Simulation summary

The Li interstitial (Liᵢ) in Ba₂Si (dibarium silicide) (Pnma, orthorhombic) (at the chemical potential limit most favorable to the defect) was studied in r2SCAN with HSE06 band edges, where its formation energy (EF = Eg/2) equals 0.43 eV. A substitutional N impurity at the O site (N_{O}) in BaBiSbO₆ (P3̄1c, trigonal) (at the chemical potentials of the host's decomposition phases) was studied in r2SCAN with HSE06 band edges, where its formation energy (EF = Eg/2) equals 6.15 eV. Within r2SCAN with HSE06 band edges, O on P's site in B2AsP (P-4m2) (in the growth that favours it most) is found to have a formation energy (EF = Eg/2) of 4.75 eV. Within r2SCAN+rVV10 with HSE06 band edges, a substitutional Ta impurity at the Mo site (Ta_{Mo}) in alpha-molybdenum trioxide (at the chemical potentials of the host's decomposition phases) (remark: further charges may be stable) is found to have a formation energy (EF = Eg/2) of 2.01 eV. A substitutional In impurity at the Cd site (In_{Cd}) in HgCd₃Cl₈ (R3̄m, rhombohedral) (at the chemical potentials of the host's decomposition phases) was studied in r2SCAN+rVV10 with HSE06 band edges (remark: further charges may be stable), where its formation energy (EF = Eg/2) equals 0.10 eV. Within r2SCAN with HSE06 band edges, a substitutional Tb impurity at the Mg site (Tb_{Mg}) in MgGeTeO₆ (P3̄1c, trigonal) (at the chemical potentials of the host's decomposition phases) (remark: further charges may be stable) is found to have a formation energy (EF = Eg/2) of 0.16 eV. P vacancy in rock-salt LaP (Fm-3m) (in the growth that favours it most) was studied in r2SCAN+rVV10 with HSE06 band edges (remark: further charges may be stable; Its formation energy is below zero at every Fermi level, so either the crystal takes up this defect in bulk, or a competing phase that would limit it isn't listed), where its formation energy (EF = Eg/2) equals -1.28 eV. A substitutional Li impurity at the Hg site (Li_{Hg}) in HgCdTe₂ (P3m1, trigonal) (at the chemical potential limit most favorable to the defect) was studied in r2SCAN+rVV10 with HSE06 band edges, where its formation energy (EF = Eg/2) equals 0.34 eV. A substitutional Si impurity at the Al site (Si_{Al}) in K₃AlAs₂ (P1̄, triclinic) (2i site at (0.17, 0.11, 0.51), under the growth conditions most favorable for the defect) was studied in r2SCAN+rVV10 with HSE06 band edges, where its formation energy (EF = Eg/2) equals 0.07 eV. Within r2SCAN with HSE06 band edges, a substitutional K impurity at the Ba site (K_{Ba}) in BaMo₃O₁₀ (barium trimolybdate) (P2₁/c, monoclinic) (at the chemical potential limit most favorable to the defect) (remark: further charges may be stable) is found to have a formation energy (EF = Eg/2) of 0.91 eV. In on Zn's site in wurtzite ZnSe (P63mc) (in the growth that favours it most) was studied in r2SCAN with HSE06 band edges (remark: further charges may be stable), where its formation energy (EF = Eg/2) equals 0.16 eV. Within r2SCAN with HSE06 band edges, N on O's site in MgZnO2 (R-3m) (in the growth that favours it most) is found to have a formation energy (EF = Eg/2) of 2.63 eV. O on As's site in CdIn4As4S (R3m) (site 3a at 0 0 0.95, in the growth that favours it most) was studied in r2SCAN+rVV10 with HSE06 band edges, where its formation energy (EF = Eg/2) equals 1.19 eV. A substitutional N impurity at the S site (N_{S}) in NbS₄ (C2/c, monoclinic) (8f (0.23, 0.31, 0.76), growth conditions giving the lowest defect formation energy) was studied in r2SCAN+rVV10 with HSE06 band edges, where its formation energy (EF = Eg/2) equals 2.54 eV. Within r2SCAN with HSE06 band edges, N on Ge's site in GeSi3 (P-4m2) (in the growth that favours it most) is found to have a formation energy (EF = Eg/2) of 3.58 eV. The H interstitial (Hᵢ) in 2H-tin disulfide (at the chemical potential limit most favorable to the defect) was studied in r2SCAN+rVV10 with HSE06 band edges (remark: further charges may be stable), where its formation energy (EF = Eg/2) equals 0.70 eV. Within r2SCAN with HSE06 band edges, interstitial O (Oᵢ) in fresnoite (Ba₂TiSi₂O₈) (at the chemical potential limit most favorable to the defect) is found to have a formation energy (EF = Eg/2) of 1.42 eV. Within r2SCAN+rVV10 with HSE06 band edges, a Sr-on-Mg antisite defect (Sr_{Mg}) in SrMg₂Bi₂ (P3̄m1, trigonal) (at the chemical potential limit most favorable to the defect) is found to have a formation energy (EF = Eg/2) of 0.89 eV. Within r2SCAN+rVV10 with HSE06 band edges, Sn on Sb's site in stibnite Sb2S3 (Pnma) (site 4c at 0.35 0.25 0.96, in the growth that favours it most) (remark: further charges may be stable) is found to have a formation energy (EF = Eg/2) of 0.33 eV. Within r2SCAN+rVV10 with HSE06 band edges, a substitutional F impurity at the S site (F_{S}) in BiIn₂GaS₆ (P2₁/m, monoclinic) (2e site at (0.46, 0.25, 0.73), most favorable growth conditions for the defect) (remark: further charges may be stable) is found to have a formation energy (EF = Eg/2) of 0.38 eV. Within r2SCAN with HSE06 band edges, a Cd vacancy defect (Vac_{Cd}) in Cu₂CdSnS₄ (copper cadmium tin sulfide) (Pmn2₁, orthorhombic) (at the chemical potential limit most favorable to the defect) (remark: further charges may be stable) is found to have a formation energy (EF = Eg/2) of 1.47 eV. Within r2SCAN with HSE06 band edges, a substitutional Mg impurity at the In site (Mg_{In}) in In₆WO₁₂ (R3̄, rhombohedral) (at the chemical potential limit most favorable to the defect) is found to have a formation energy (EF = Eg/2) of 1.51 eV. Ni on Ga's site in Bi25GaO39 (P1) (in the growth that favours it most) was studied in r2SCAN with HSE06 band edges, where its formation energy (EF = Eg/2) equals 0.94 eV. Li on Pr's site in LiPrO2 (P21/c) (in the growth that favours it most) was studied in r2SCAN with HSE06 band edges (remark: further charges may be stable), where its formation energy (EF = Eg/2) equals 0.04 eV. Within r2SCAN with HSE06 band edges, V on Zn's site in brannerite-type ZnV2O6 (C2/m) (in the growth that favours it most) is found to have a formation energy (EF = Eg/2) of -0.17 eV. F on Se's site in wurtzite BeSe (P63mc) (in the growth that favours it most) was studied in r2SCAN with HSE06 band edges, where its formation energy (EF = Eg/2) equals 2.50 eV. Within r2SCAN+rVV10 with HSE06 band edges, a substitutional F impurity at the S site (F_{S}) in Cd₄SeS₃ (Pmn2₁, orthorhombic) (2a site, fractional coordinates 0, 0.83, 0.11, growth limit where the defect forms most readily) (remark: further charges may be stable) is found to have a formation energy (EF = Eg/2) of 0.53 eV. Within r2SCAN+rVV10 with HSE06 band edges, a Sb vacancy defect (Vac_{Sb}) in K₆Na₃GaSb₄ (P6₃/mmc, hexagonal) (2a site, fractional coordinates 0, 0, 0, growth limit where the defect forms most readily) (remark: further charges may be stable) is found to have a formation energy (EF = Eg/2) of 1.99 eV. Within r2SCAN+rVV10 with HSE06 band edges, Dy on In's site in InAlSb2 (P-4m2) (in the growth that favours it most) is found to have a formation energy (EF = Eg/2) of 1.88 eV. A Cu-on-Al antisite defect (Cu_{Al}) in CuHg₂AlTe₄ (Pmn2₁, orthorhombic) (at the chemical potential limit most favorable to the defect) was studied in r2SCAN+rVV10 with HSE06 band edges, where its formation energy (EF = Eg/2) equals 0.23 eV. H on O's site in ZrO2 (Pca21) (site 4a at 0.13 0.43 0.36, in the growth that favours it most) was studied in r2SCAN with HSE06 band edges (remark: further charges may be stable), where its formation energy (EF = Eg/2) equals -0.77 eV. The H interstitial (Hᵢ) in ilmenite-type zinc metagermanate (R3̄, rhombohedral) (at the chemical potential limit most favorable to the defect) was studied in r2SCAN with HSE06 band edges, where its formation energy (EF = Eg/2) equals 0.24 eV.